Calculated properties

[MACE-MPA-0 (machine-learned potential)] trigonal Al₂Ni₃ZnHf₂ (space group P3m1, trigonal): unit cell volume (Z = 1) = 119.6 Å³
[r²SCAN] cubic RhSbTe (space group P2₁3, cubic): conventional cell volume = 268.2 Å³, number of atoms in the cell = 12
[PBEsol] orthorhombic NiPtNb (space group Imm2, orthorhombic): unit cell volume = 84.98 Å³, number of atoms in the cell = 6, volume per atom = 14.16 Å³
[HSE06] tetragonal TaSrNO₂ (space group P4mm, tetragonal): volume of the conventional unit cell (5 atoms) = 67.35 Å³, volume per atom = 13.47 Å³
[PBE] rhombohedral Mg₃Nd (space group R3̄m, rhombohedral): unit cell volume (hexagonal axes) = 954.4 Å³, number of formula units Z = 9
[r²SCAN] monoclinic Ag₂Ba₅ (space group C2/c, monoclinic): conventional cell volume (28 atoms) = 1347 Å³
[r²SCAN] tetragonal Mo₃Ta₄ (space group I4/mmm, tetragonal): unit-cell volume = 235.5 Å³, number of atoms in the cell = 14, volume per atom = 16.82 Å³
[HSE06] orthorhombic Bi₂Cs₂O₅ (space group Imma, orthorhombic): unit-cell volume (Z = 4) = 675.7 Å³
[HSE06] tetragonal Ni₂PdPtFe₂ (space group P4/mmm, tetragonal) (remark: doubtful: it relaxed to a cell whose proportions differ from the given one's by over 8%): volume of the conventional unit cell = 78.69 Å³, number of atoms in the cell = 6
[TPSS] FeSi-type ruthenium monosilicide: cell volume (Z = 4) = 104.0 Å³
[rSCAN] tetragonal AlGa₂Sb₃ (space group I4̄m2, tetragonal): volume of the unit cell (Z = 2) = 349.6 Å³
[EAM (force field)] body-centered cubic silver: volume of the unit cell (2 atoms) = 35.34 Å³
[LDA] BSb (space group P3m1): volume of the unit cell = 68.63 Å³, number of atoms in the cell = 4, volume per atom = 17.16 Å³
[r²SCAN] rhombohedral Ni₂Fe₃ (space group R3̄m, rhombohedral): volume of the unit cell (hexagonal axes, Z = 3) = 171.5 Å³, volume per atom = 11.43 Å³
[r2SCAN+U] rhombohedral VSc₃O₆ (space group R3̄, rhombohedral): unit cell volume (hexagonal axes) = 690.0 Å³, number of atoms in the cell = 60
[GFN1-xTB (tight binding)] monoclinic ordered GaP₀.₅As₀.₅ (space group Cm, monoclinic): cell volume (24 atoms) = 556.1 Å³
[r²SCAN] AgZn2InO4 (space group I-42m): cell volume = 220.2 Å³, number of formula units Z = 2
[r²SCAN] tetragonal RhMn₄Hf₅ (space group P4/mmm, tetragonal): conventional cell volume (Z = 1) = 165.5 Å³, volume per atom = 16.55 Å³
[HSE06] monoclinic Sn₃Sr₂O₈ (space group C2/m, monoclinic): unit cell volume = 388.7 Å³, number of atoms in the cell = 26
[revPBE] hexagonal Ni₃Ce₇ (space group P6₃mc, hexagonal): unit-cell volume (20 atoms) = 488.4 Å³
[PBE] tetragonal LuNaO₂ (space group I4₁/amd, tetragonal): unit cell volume (Z = 4) = 203.4 Å³, volume per atom = 12.71 Å³
[MACE-MPA-0 (machine-learned potential)] monoclinic Ru₃Ni (space group C2/m, monoclinic): unit cell volume = 106.4 Å³, number of atoms in the cell = 8, volume per atom = 13.30 Å³
[r²SCAN] tetragonal In₂RuLaBa (space group P4/mmm, tetragonal): unit cell volume = 151.2 Å³, number of atoms in the cell = 5, volume per atom = 30.25 Å³
[PBEsol] orthorhombic Cu₃Ti₂ (space group Cmcm, orthorhombic): volume of the conventional unit cell = 267.1 Å³, number of formula units Z = 4
[SevenNet-0 (machine-learned potential)] cubic AlTi₇N₂ (space group Fm3̄m, cubic): unit cell volume (40 atoms) = 578.7 Å³
[r²SCAN] orthorhombic nickel monosilicide (space group Pmmn, orthorhombic): conventional cell volume (Z = 2) = 45.33 Å³
[r2SCAN+rVV10] AcCrS3 (space group R-3c): cell volume (hexagonal axes, Z = 6) = 628.8 Å³
[MACE-MPA-0 (machine-learned potential)] cubic Zn₂RuRh (space group Fm3̄m, cubic): unit cell volume (16 atoms) = 222.2 Å³
[rSCAN] monoclinic Ta₃SbN₄O₄ (space group Cm, monoclinic): volume of the unit cell (Z = 2) = 324.7 Å³, volume per atom = 13.53 Å³
[r2SCAN+rVV10] CoMoSe4 (space group P-3m1): unit cell volume (Z = 2) = 239.0 Å³, volume per atom = 19.92 Å³
[PET-MAD-S 1.6 (machine-learned potential)] tetragonal InPtAu₂ (space group I4/mmm, tetragonal): conventional cell volume = 141.6 Å³, number of formula units Z = 2, volume per atom = 17.70 Å³
[PBE] hexagonal Bi₃MnSc₅ (space group P6₃/mcm, hexagonal): cell volume V (18 atoms) = 411.5 Å³